SmNiSi2 (samarium nickel silicide) (space group No. 63) | DFT (r2SCAN) | mean Bader charge on samarium atoms 1.52 e | mean Bader charge on nickel atoms -0.89 e | mean Bader charge on silicon atoms -0.31 e
C2NaO6Ru (space group No. 148) | DFT (r2SCAN) | mean Bader charge on sodium atoms 0.90 e | mean Bader charge on ruthenium atoms 1.66 e | mean Bader charge on carbon atoms 2.36 e | mean Bader charge on oxygen atoms -1.21 e
AsPt2SbSc2 (space group No. 6) | DFT (r2SCAN) | mean Bader charge on scandium atoms 1.66 e | mean Bader charge on platinum atoms -1.41 e | mean Bader charge on antimony atoms -0.05 e | mean Bader charge on arsenic atoms -0.44 e
Y4Mg3Cu2 (space group C2/m) | DFT (r2SCAN) | mean Bader charge on yttrium atoms 1.11 e | mean Bader charge on magnesium atoms 0.52 e | mean Bader charge on copper atoms -3.01 e
Sr-In compound SrIn6 (space group No. 125) | DFT (r2SCAN) | mean Bader charge on strontium atoms 1.37 e | mean Bader charge on indium atoms -0.23 e
CPu3Sb (space group No. 221) | DFT (r2SCAN) | mean Bader charge on plutonium atoms 1.15 e | mean Bader charge on carbon atoms -1.83 e | mean Bader charge on antimony atoms -1.62 e
Sc-In compound ScIn (space group No. 63) | DFT (r2SCAN) | mean Bader charge on scandium atoms 1.33 e | mean Bader charge on indium atoms -1.33 e
Sc-Pd-Cu compound Sc2PdCu2 (space group No. 127) | DFT (r2SCAN) | mean Bader charge on scandium atoms 1.59 e | mean Bader charge on palladium atoms -1.10 e | mean Bader charge on copper atoms -1.04 e